| Formula | Symmetry | Case | Method | Result |
|---|---|---|---|---|
| trigonal ZnSnTeO$_{6}$ | P321 | - | r2SCAN | gap slope with pressure 32.9 meV/GPa; computed gap slope with log volume -5.16 eV; computed least direct gap slope with log volume -5.16 eV; hydrostatic bulk modulus 157 GPa |
| orthorhombic tantalum molybdenum beryllium boride (TaMo$_{3}$BeB$_{3}$) | Amm2 | - | r2SCAN | reflectance (450 nm) 47 %; reflectance (550 nm) 50 %; reflectance (633 nm) 51 %; reflectance (650 nm) 51 % |
| rhombohedral magnesium aluminum selenide (Mg$_{3}$Al$_{2}$Se$_{6}$) | R3 | 600 K | r2SCAN+rVV10 | cubic forces at classical thermal displacements percent of harmonic 28; four phonon percent of heat carrying phonons scattering 16; tunnelling percent of conductivity 8 |
| LaNi2AsN | Cmcm | +3% shear strain between [001] and [010] | PBEsol+DMFT | largest lasting moment of a d shell in the paramagnet 0.117 μB; largest instantaneous moment of a d shell 1.057 μB; mass enhancement of the quasiparticles 1.412 |